Calculated properties

At the r²SCAN+rVV10 level, K₂Cu₂PuSe₄ [C2/m] shows a volume of 24.4 Å³/atom. According to HSE03, Ca6In2O [Fm-3m] (-1% biaxial strain in the (110) plane) has a density of states within about 0.2 eV of the Fermi energy of 0.925 states/eV per atom, a strain energy Es of 1.349 meV atom⁻¹ and a mean in-plane stress (negative in compression) of -0.767 GPa. At the r²SCAN, from the Fermi surface level, Co2Si [Pnma] shows a mean intraband plasma frequency of 2.98 eV. At the r²SCAN+rVV10 level, monoclinic Ta₂O₅(100) covered by orthorhombic PtSi(011) shows a minimum interfacial distance of 1.68 angstrom and an interfacial dipole energy of 0.52 eV. At the r²SCAN+SOC level, Zr3Pd4Bi4 [I-42m] (remark: The undoped crystal's own electrons and holes change the coefficient by 10 μV/K or more up to 10¹⁹ per cm³ at 600 K and up to 10²⁰ at 900 K, and the second set's often at heavier doping and lower temperature too. Those values, of which some even have their sign reversed, hang on the gap, and on giving electrons and holes the same relaxation time. HSE06 gives these bands a gap of 0.54 eV) shows an intrinsic Seebeck coefficient at 300 K with DOS scattering of -685 μV K⁻¹, an intrinsic Seebeck coefficient at 600 K with DOS scattering of -347 μV K⁻¹ and an intrinsic Seebeck coefficient at 900 K with DOS scattering of -227 μV K⁻¹. According to N12-SX, KNaThCl₆ [Cm] (at the lattice parameters of KNaPuCl₆) has a computed bandgap of 6.58 eV. At the r2SCAN level, Mo₂Fe₃Ni [P6₃/mmc] shows a n(Mo 4d) per atom summed over filled states of 5.4, an occupied Mo 4d band centre relative to EF of -2.47 eV, a n(Fe 3d) per atom summed over filled states of 6.7, an occupied Fe 3d band centre relative to EF of -2.82 eV, a n(Ni 3d) per atom summed over filled states of 8.8 and an occupied Ni 3d band centre relative to EF of -2.32 eV. According to PBEsol, a (110) film of TaPt5 (about 14 Å thick ({311} on the underlying cubic axes), with Ni for the outermost Pt) has an average nearest-neighbor distance of 2.602 angstrom, a thickness excluding van der Waals radii of 12.38 angstrom and a distance from a substituent to the closest unsubstituted atom of the slab of 2.462 angstrom. According to r²SCAN+rVV10, 1L-CF/1L-CdPSe₃ has an interlayer binding energy of 12.3 meV/Å², an interlayer separation of 3.14 angstrom and an interface dipole potential step of -0.0523 eV. At the r²SCAN+SOC level, K₂CuAs [Cmcm] (remark: The undoped crystal's own electrons and holes change the coefficient by 10 μV/K or more up to 10¹⁸ per cm³ at 900 K, and the second set's often at heavier doping and lower temperature too. Those values hang on the gap, and on giving electrons and holes the same relaxation time. r2SCAN usually makes a gap too narrow. HSE06 gives these bands a gap of 1.87 eV) shows a 900 K conductivity-to-relaxation-time ratio (undoped) of 0.0025 ×10¹⁸ per Ω m s. At the r2SCAN level, Y2SnF8 [C2/m] shows an elastic tensor component C44 of 51.1 GPa, an elastic tensor component C55 of 41.4 GPa, an elastic tensor component C66 of 48.5 GPa, an elastic tensor component C15 of -33.9 GPa, an elastic tensor component C25 of -8.5 GPa and an elastic tensor component C35 of -4.5 GPa. According to r²SCAN+U ΔSCF, scaled to measurement, CaLaAlGeN₄ [P2₁] has an estimated lowest 4f→5d absorption energy of Ce³⁺ of 2.44 eV. At the OFR2 level, Hf₆CoTe₂ [P6̄2m] shows a formation enthalpy of -0.50 eV per atom. At the r²SCAN with HSE06 band edges level, a barium vacancy defect (Vac_Ba) in Ba₄La₃F₁₇ [P1] (1a position (0.04, 0.63, 0.79), optimal growth conditions for forming this defect) (remark: further charges may be stable) shows an energy of defect formation with the Fermi level at the gap centre of -2.86 eV. According to r2SCAN, PtAuSb [C2/m] has a n(Sb 5p) per atom summed over filled states of 3.2 and an occupied Sb 5p band centre relative to EF of -4.09 eV. According to r2SCAN, Pd₅AgBi₂ [I4/mmm] has a 4d-projected local density of states at the Fermi level per eV per palladium atom of 0.28, a 4d-projected local density of states at the Fermi level per eV per silver atom of 0.048, a 6s-projected local density of states at the Fermi level per eV per bismuth atom of 0.069 and a 6p-projected local density of states at the Fermi level per eV per bismuth atom of 0.39.